DFT results

Crystal; Space group; System; Theory; Result; lab value
ordered AlTa0.5Nb0.5O4; Pnc2, no. 30; -; MACE-MPA-0 (machine-learned potential); "Voigt–Reuss–Hill shear modulus 107.4 GPa; E_VRH 276.6 GPa; Voigt-Reuss-Hill Poisson ratio ν_VRH 0.287; polycrystalline P-wave velocity 7.703 km s⁻¹; transverse wave speed cT in a polycrystalline solid 4.208 km s⁻¹; elastic-constant Debye temperature TD 640.1 K"; -
ordered W0.5Mo2.5Pt; P-4m2, no. 115; -; PET-OMat-S (machine-learned potential); "Voigt–Reuss–Hill shear modulus 76.56 GPa; E_VRH 208.6 GPa; C11 412.4 GPa; C12 176.2 GPa; C13 169.1 GPa; C33 417.5 GPa"; -
Ge5PbSi3Sn; Cm, no. 8; -; PET-OMat-S (machine-learned potential); "Voigt–Reuss–Hill shear modulus 34.64 GPa; E_VRH 85.99 GPa; maximum phonon frequency at Γ (simulation cell) 370.1 cm-1; mixing energy relative to Sn2Si3Ge5 and Pb2Si3Ge5 in the Cm structure 1.096 meV atom⁻¹; Voigt-Reuss-Hill Poisson ratio ν_VRH 0.241; polycrystalline P-wave velocity 4.479 km s⁻¹"; -
ordered Cd0.5Zn0.5O; P-4m2, no. 115; -; DFT-PBEsol; "Voigt–Reuss–Hill shear modulus 24.73 GPa; E_VRH 69.54 GPa; C11 170.3 GPa; C12 78.68 GPa; C13 116.4 GPa; C33 148.7 GPa"; -
rubidium superoxide (RbO2); I4/mmm, no. 139; -; MACE-MPA-0 (machine-learned potential); "Voigt–Reuss–Hill shear modulus 8.66 GPa; E_VRH 22.67 GPa; C11 29.73 GPa; C12 17.69 GPa; C13 6.77 GPa; C33 58.55 GPa"; -
hafnium germanate (HfGeO4); Cmmm, no. 65; -; PET-OMat-S (machine-learned potential); "Voigt–Reuss–Hill shear modulus 106.6 GPa; E_VRH 272.6 GPa; Voigt-Reuss-Hill Poisson ratio ν_VRH 0.279; polycrystalline P-wave velocity 6.701 km s⁻¹; transverse wave speed cT in a polycrystalline solid 3.710 km s⁻¹; elastic-constant Debye temperature TD 549.0 K"; -
ordered Sc0.5In0.5N; R3m, no. 160; -; DFT-PBEsol; "Voigt–Reuss–Hill shear modulus 45.89 GPa; E_VRH 124.3 GPa; C11 230.7 GPa; C12 114.2 GPa; C13 90.57 GPa"; -
wurtzite indium antimonide; P63mc, no. 186; -; PBE+D3(BJ); "Voigt–Reuss–Hill shear modulus 19.12 GPa; E_VRH 49.66 GPa; C11 68.78 GPa; C12 30.97 GPa; C13 22.00 GPa; C33 82.84 GPa"; "InSb (F-43m): shear modulus = 23 GPa (isotropic average); InSb (zincblende, F-43m): Young's modulus = 61.9 GPa (isotropic polycrystal average)"
CuAu-I ordered In0.5Ga0.5As; P-4m2, no. 115; -; DFT-PBEsol; "Voigt–Reuss–Hill shear modulus 32.38 GPa; E_VRH 82.59 GPa; C11 109.2 GPa; C12 26.69 GPa; C13 46.68 GPa; C33 92.44 GPa"; -
ordered Ba0.5Sr0.5Zr0.5Ti0.5O3; P42/mmc, no. 131; -; rigid-ion Morse (force field); "Voigt–Reuss–Hill shear modulus 89.13 GPa; E_VRH 227.8 GPa; maximum phonon frequency at Γ (simulation cell) 891.5 cm-1; relative energy E_rel (reference: F-43m ordering) -2.132 meV atom⁻¹; Voigt-Reuss-Hill Poisson ratio ν_VRH 0.278; polycrystalline P-wave velocity 7.138 km s⁻¹"; -
AlInN3Sc; P3m1, no. 156; -; DFT (LDA); "Voigt–Reuss–Hill shear modulus 135.1 GPa; E_VRH 338.3 GPa; C11 429.0 GPa; C12 143.0 GPa; C13 110.3 GPa"; -
YScAl2N4; R-3m; -; PET-MAD-S 1.6 (machine-learned potential); "Voigt–Reuss–Hill shear modulus 134.4 GPa; E_VRH 330.1 GPa; C11 398.8 GPa; C12 125.4 GPa; C13 75.10 GPa; C33 469.4 GPa"; -
ordered Cs0.75Li0.25F; Pm-3m, no. 221; -; DFT-PBE; "Voigt–Reuss–Hill shear modulus 10.67 GPa; E_VRH 27.75 GPa; maximum phonon frequency at Γ (simulation cell) 194.2 cm-1; Voigt-Reuss-Hill Poisson ratio ν_VRH 0.300; polycrystalline P-wave velocity 3.094 km s⁻¹; transverse wave speed cT in a polycrystalline solid 1.653 km s⁻¹"; -
Co2RhTa; P4/mmm, no. 123; -; PET-OMAD-S (machine-learned potential); "Voigt–Reuss–Hill shear modulus 141.2 GPa; E_VRH 355.2 GPa; C11 383.3 GPa; C12 205.5 GPa; C13 164.6 GPa; C33 364.1 GPa"; -
Ag3Ni; Pmm2, no. 25; -; EAM (force field); "Voigt–Reuss–Hill shear modulus 35.65 GPa; E_VRH 96.76 GPa; Voigt-Reuss-Hill Poisson ratio ν_VRH 0.357; polycrystalline P-wave velocity 4.012 km s⁻¹; transverse wave speed cT in a polycrystalline solid 1.891 km s⁻¹; elastic-constant Debye temperature TD 251.9 K"; -
CN2VZr2; I4mm, no. 107; -; MACE-MPA-0 (machine-learned potential); "Voigt–Reuss–Hill shear modulus 133.7 GPa; E_VRH 336.7 GPa; C11 415.4 GPa; C12 148.1 GPa; C13 125.5 GPa; C33 471.8 GPa"; -
rock-salt barium telluride; -; -; DFT (LDA); "Voigt–Reuss–Hill shear modulus 19.18 GPa; E_VRH 48.78 GPa; C11 88.31 GPa; C12 9.17 GPa; C44 11.27 GPa"; -
ordered Mg0.5Zn0.5Se; R3m, no. 160; -; PET-OMAD-S (machine-learned potential); "Voigt–Reuss–Hill shear modulus 19.08 GPa; E_VRH 51.06 GPa; C11 82.68 GPa; C12 38.79 GPa; C13 34.45 GPa; C33 93.31 GPa"; -
tetragonal silicon disulfide; -; -4.5% biaxial strain in the (001) plane; DFT-PBEsol; "Voigt–Reuss–Hill shear modulus 21.77 GPa; E_VRH 52.96 GPa; C11 56.98 GPa; C12 0.24 GPa; C13 33.94 GPa"; -
BInN2; I-42d, no. 122; -; PET-OMat-S (machine-learned potential); "Voigt–Reuss–Hill shear modulus 116.8 GPa; E_VRH 295.6 GPa; C11 389.8 GPa; C12 136.1 GPa; C13 168.0 GPa; C33 226.4 GPa"; -
Ag3Cu3Sn2; P-6m2; -; MACE-MPA-0 (machine-learned potential); "Voigt–Reuss–Hill shear modulus 22.39 GPa; E_VRH 61.27 GPa; C11 97.07 GPa; C12 62.08 GPa; C13 65.14 GPa; C33 127.0 GPa"; -
ordered Pt5Ga0.5Al0.5P; Pmmm, no. 47; -; SevenNet-0 (machine-learned potential); "Voigt–Reuss–Hill shear modulus 31.84 GPa; E_VRH 91.15 GPa; Voigt-Reuss-Hill Poisson ratio ν_VRH 0.431; polycrystalline P-wave velocity 4.026 km s⁻¹; transverse wave speed cT in a polycrystalline solid 1.401 km s⁻¹; elastic-constant Debye temperature TD 190.5 K"; -
CaP2Zn2; P-3m1, no. 164; -; DFT-PBEsol; "Voigt–Reuss–Hill shear modulus 48.58 GPa; E_VRH 119.8 GPa; C11 161.2 GPa; C12 41.96 GPa; C13 36.21 GPa"; -
CaNi2Si2; I4/mmm, no. 139; -; PET-OMAD-S (machine-learned potential); "Voigt–Reuss–Hill shear modulus 51.60 GPa; E_VRH 133.6 GPa; C11 187.9 GPa; C12 41.47 GPa; C13 86.93 GPa; C33 169.1 GPa"; -